DFT-r2SCAN run on Ca2Ni3PdGe4 (P-4m2) finished: E_hull = 29 meV per atom, atomisation energy per atom = 4.35 eV per atom, DOS(EF) = 0.52 per eV per atom, Sommerfeld constant without mass enhancement = 12.2 mJ/(mol K²), density ρ = 6.51 g cm⁻³